Calculated properties

PBEsol predicts that Ga2AlAsSb2 in P3m1 has a volume per atom of 27 Å³ per atom.